Calculated properties

- WSr$_3$N$_4$ in #31, interstitial Sr: r2SCAN with HSE06 band edges (remark: further charges may be stable) transition level above valence band (+2/0) 2.37 eV, transition level below conduction band (+2/0) 0.76 eV
- Lu$_4$Ba$_3$O$_9$ in #146, Lu-on-Ba antisite defect, site at 0 0 0.16, multiplicity 3, Wyckoff letter a: DFT-HSE06 (remark: further charges may be stable) transition level above valence band (+1/-1) 4.92 eV, transition level below conduction band (+1/-1) 0.17 eV
- 4H-SiC, B atom occupying a Si lattice site adjacent to interstitial C: DFT-HSE06 transition level above valence band (+1/0) 1.80 eV, transition level below conduction band (+1/0) 1.34 eV, transition level above valence band (0/-1) 2.69 eV, transition level below conduction band (0/-1) 0.45 eV
- AlCuTeSe in #9, Te-site vacancy: DD-RSH-CAM (remark: further charges may be stable) transition level above valence band (+2/0) 0.59 eV, transition level below conduction band (+2/0) 2.13 eV, transition level above valence band (0/-2) 2.30 eV, transition level below conduction band (0/-2) 0.42 eV
- SnTiCa$_2$Si$_2$O$_{10}$ in #2, N atom occupying an O lattice site, Wyckoff position 2i (0.1, 0.68, 0.87): DFT-HSE06 transition level above valence band (+3/+2) 0.80 eV, transition level below conduction band (+3/+2) 4.24 eV, transition level above valence band (+2/+1) 1.76 eV, transition level below conduction band (+2/+1) 3.29 eV, transition level above valence band (+1/0) 1.99 eV, transition level below conduction band (+1/0) 3.06 eV
- polar orthorhombic HfO$_2$ in #29, Mo atom occupying a Hf lattice site: DD-RSH-CAM (remark: further charges may be stable) transition level above valence band (+2/+1) 2.64 eV, transition level below conduction band (+2/+1) 4.55 eV, transition level above valence band (+1/0) 2.85 eV, transition level below conduction band (+1/0) 4.33 eV, transition level above valence band (0/-1) 4.21 eV, transition level below conduction band (0/-1) 2.98 eV
- TaLiO$_2$ in #194, Cl atom occupying an O lattice site: DD-RSH-CAM (remark: further charges may be stable) transition level above valence band (+1/0) 2.18 eV, transition level below conduction band (+1/0) 0.77 eV, transition level above valence band (0/-1) 2.31 eV, transition level below conduction band (0/-1) 0.64 eV
- ordered MoSe$_{0.5}$S$_{1.5}$ in #156, Se-on-Mo antisite defect, 1b site (1/3, 2/3, 0.49): DFT-HSE06 transition level above valence band (+1/0) 0.06 eV, transition level below conduction band (+1/0) 1.11 eV, transition level above valence band (0/-1) 0.83 eV, transition level below conduction band (0/-1) 0.34 eV
- rhombohedral double perovskite BiBa$_2$SbO$_6$, Si atom occupying a Sb lattice site: r2SCAN with HSE06 band edges transition level above valence band (+1/-1) 0.75 eV, transition level below conduction band (+1/-1) 2.12 eV
- ordered In$_{0.125}$Al$_{0.875}$N in #8, C atom occupying a N lattice site, site at 0.28 0 0.67, multiplicity 2, Wyckoff letter a: DFT-HSE06 transition level above valence band (+3/+1) 0.30 eV, transition level below conduction band (+3/+1) 4.25 eV, transition level above valence band (+1/0) 0.41 eV, transition level below conduction band (+1/0) 4.14 eV, transition level above valence band (0/-1) 1.59 eV, transition level below conduction band (0/-1) 2.96 eV
- GeSb$_4$S$_7$ in #11, Sn atom occupying a Sb lattice site, crystallographic site 2e, x/a = 0.85, y/b = 0.25, z/c = 0.45: r2SCAN+rVV10 with HSE06 band edges (remark: further charges may be stable) transition level above valence band (+1/-1) 0.48 eV, transition level below conduction band (+1/-1) 1.15 eV
- AgCdInS3 in Cm, Cd on Ag's site: DFT-HSE06 transition level above valence band (+1/0) 1.23 eV, transition level below conduction band (+1/0) 0.02 eV